Calculated properties

formula, symmetry, system, method, remark, result
orthorhombic As₂SO₆, "P2₁2₁2, no. 18", "F at the O position, crystallographic site 4c, frac. coords. [0.09, 0.24, 0.87]", HSE, further charges may be stable, (0/+) level relative to the valence band maximum 3.11 eV; (0/+) level's depth below the conduction band minimum 2.68 eV; (-/0) level relative to the valence band maximum 3.14 eV; (-/0) level's depth below the conduction band minimum 2.66 eV
orthorhombic K₂TiO₃ (potassium metatitanate), "Cmcm, no. 63", Ga at the Ti position, r²SCAN with HSE06 band edges, -, (-/0) level relative to the valence band maximum 1.98 eV; (-/0) level's depth below the conduction band minimum 3.21 eV
corundum-type In2O3, R-3c, C on O's site, r²SCAN with HSE06 band edges, further charges may be stable, (3+/4+) level relative to the valence band maximum 1.96 eV; (2+/3+) level relative to the valence band maximum 2.51 eV
magnesium aluminate spinel, -, N at the O position, HSE, -, (-/0) level relative to the valence band maximum 2.74 eV; (-/0) level's depth below the conduction band minimum 4.44 eV
monoclinic Sr₂Bi₂O₂Se₃, "C2/m, no. 12", antisite Sr on the Bi sublattice, r²SCAN with HSE06 band edges, -, (-/0) level relative to the valence band maximum 0.01 eV; (-/0) level's depth below the conduction band minimum 1.68 eV
monoclinic Rb₂GeS₃, "C2/m, no. 12", Sb at the Ge position, DD-RSH-CAM, further charges may be stable, (-/+) level relative to the valence band maximum 2.77 eV; (-/+) level's depth below the conduction band minimum 2.01 eV
tetragonal BaPr₂Sc₂O₇, "P4₂/mnm, no. 136", Mg at the Sc position, r²SCAN with HSE06 band edges, 4f levels left out, (-/0) level relative to the valence band maximum 0.85 eV; (-/0) level's depth below the conduction band minimum 4.33 eV
MgO, Fm-3m, Li on Mg's site next to interstitial H, r²SCAN, -, (2-/0) level relative to the valence band maximum 4.81 eV